HSE06 run on Sc3C2 (space group P-3m1, trigonal) finished: unit-cell volume (5 atoms) = 83.54 Å³, volume per atom = 16.71 Å³
r2SCAN run on PdZnBi2O6 (space group C2/c, monoclinic) finished: unit cell volume (40 atoms) = 498.8 Å³
PBEsol run on high-temperature V3O5 (space group C2/c) finished: unit cell volume = 318.8 Å³, number of formula units Z = 4
r2SCAN run on AlInSb2 (space group R3m, rhombohedral) finished: conventional cell volume (hexagonal axes) = 387.2 Å³, number of formula units Z = 3
PW91 run on TaBiPb2O6 (space group Fm-3m, cubic) finished: cell volume = 633.5 Å³, number of atoms in the cell = 40
LDA run on Ti2YN3 (space group I4/mmm, tetragonal) finished: unit cell volume = 129.3 Å³, number of atoms in the cell = 12
SevenNet-l3i5 (machine-learned potential) run on TiFe2Si (space group Fm-3m) finished: conventional cell volume (Z = 4) = 184.4 Å³, volume per atom = 11.52 Å³
PBE+D3(BJ) run on ordered Cd0.25Zn0.75O (space group Cm, monoclinic) finished: unit cell volume (16 atoms) = 211.2 Å³
PBE run on Sr5Ge3 (space group I4/mcm, tetragonal) finished: cell volume = 1064 Å³, number of formula units Z = 4
r2SCAN+rVV10 run on W2Se3S4 (space group C2, monoclinic) finished: unit cell volume = 836.6 Å³, number of formula units Z = 4
r2SCAN run on Tl2Pd2OsZr2 (space group I4/mmm, tetragonal) finished: volume of the conventional unit cell (14 atoms) = 280.3 Å³
PBEsol run on SnHfSr2O6 (space group P4/mmm, tetragonal) finished: conventional cell volume (10 atoms) = 135.7 Å³, volume per atom = 13.57 Å³
r2SCAN run on BaLaO4B (space group P-421m, tetragonal) finished: cell volume V (14 atoms) = 219.9 Å³, volume per atom = 15.71 Å³
PBEsol run on InCu2Cr (space group Fm-3m, cubic) finished: unit cell volume = 228.2 Å³, number of atoms in the cell = 16
PBE run on bismuth orthovanadate (space group P6422, hexagonal) finished: cell volume (Z = 3) = 313.6 Å³
PBEsol run on PtPd3Ge2Si2 (space group Pm, monoclinic) finished: volume of the conventional unit cell (8 atoms) = 122.2 Å³, volume per atom = 15.28 Å³
optB88-vdW run on In3Ni2RuMg3 (space group P-62m, hexagonal) finished: volume of the unit cell = 158.7 Å³, number of formula units Z = 1, volume per atom = 17.63 Å³
r2SCAN run on PaGaSe4 (space group I41/a, tetragonal) finished: volume of the conventional unit cell (Z = 4) = 591.1 Å³, volume per atom = 24.63 Å³
rev-vdW-DF2 run on In4Ni (space group Pm-3m, cubic) finished: unit cell volume (Z = 1) = 123.7 Å³
PBE run on RhTa4B4 (space group C2/m, monoclinic) finished: cell volume = 210.8 Å³, number of formula units Z = 2
r2SCAN run on IrAu4O4 (space group C2/m, monoclinic) finished: volume of the unit cell (Z = 2) = 271.4 Å³
r2SCAN+rVV10 run on Cd2TeSe (space group Cmmm) finished: cell volume V = 529.1 Å³, number of formula units Z = 4, volume per atom = 33.07 Å³
PBE+U run on SnPbLa2O6 (space group R-3, rhombohedral) finished: volume of the unit cell (hexagonal axes) = 497.2 Å³, number of atoms in the cell = 30, volume per atom = 16.57 Å³
r2SCAN run on AlAcO3 (space group P63/mmc, hexagonal) finished: unit cell volume (20 atoms) = 236.0 Å³